When rhombohedral Rh(NO₃)₃ (No. 167) (wavelength: 589) is calculated with HSE06 with independent particles, the linear absorption coefficient at a wavelength of 589 nm from HSE06 hybrid-functional bands is 0 per μm, the HSE06 high-frequency dielectric constant in the independent-particle approximation is 2.81 and the HSE06 Abbe number is 20.5.